Computed values

TaNiBa₂O₆ (#225); r²SCAN; cell volume V 518.4 Å³; number of atoms in the cell 40
Ni₂W₃ (#12); EAM (force field); cell volume V 144.9 Å³; number of atoms in the cell 10
TaSi₄C₃Ge₂ (#8); HSE12; cell volume V 281.9 Å³; number of formula units Z 2; volume per atom 14.10 Å³
InBiS₃ (#148); PBEsol; cell volume V (hexagonal axes) 733.9 Å³; number of formula units Z 6
GeBi2S4 (R-3m); rVV10; cell volume V (hexagonal axes) 529.1 Å³; number of formula units Z 3
Zn₂HgSn₂Te₅ (#160); MACE-MPA-0 (machine-learned potential); cell volume V (hexagonal axes) 1108 Å³; number of atoms in the cell 30
PdAu2In (I-4m2); r²SCAN; cell volume V (8 atoms) 139.7 Å³
ordered BeTe₀.₅S₀.₅ (#10); rVV10; cell volume V (8 atoms) 158.6 Å³